First-principles data

1T-SnS2 by PET-MAD-S 1.6+D3(BJ) (machine-learned potential) -> unit cell volume (Z = 1) 68.67 Å³
MoTi3Si2Ge2 (Pmm2) by PET-OMAD-S (machine-learned potential) -> unit cell volume 119.6 Å³, number of atoms in the cell 8, volume per atom 14.95 Å³
triclinic C15H9Br2NO3 (P-1, #2) by r²SCAN+rVV10 -> unit cell volume 689.4 Å³, number of atoms in the cell 60
hexagonal AlCaGe (P-6m2, #187) by DFT (PBEsol) -> unit cell volume (3 atoms) 66.69 Å³
Cs7Pb7O9(BO3) (R3) by r2SCAN meta-GGA -> unit cell volume (hexagonal axes) 2166 Å³, number of formula units Z 3, volume per atom 26.74 Å³
MnWO4 (P2/c) by HSE06 hybrid DFT -> unit cell volume 139.1 Å³, number of atoms in the cell 12
tetragonal Zr2Ge (I4/mcm, #140) by r2SCAN meta-GGA -> unit cell volume 240.3 Å³, number of atoms in the cell 12
triclinic InMg11Se4S8 (P1, #1) by r²SCANh -> unit cell volume 1157 Å³, number of formula units Z 2
NbPtSSe3 (P3m1) by PBE+D3(BJ) -> unit cell volume (6 atoms) 122.4 Å³
trigonal Se (P3121) by rVV10 -> unit cell volume (3 atoms) 80.38 Å³
monoclinic PbTa2S6 (C2/m, #12) by PBE+D3(BJ) -> unit cell volume (Z = 2) 357.0 Å³
CsSrBi (Pnma) by r2SCAN meta-GGA -> unit cell volume 558.0 Å³, number of atoms in the cell 12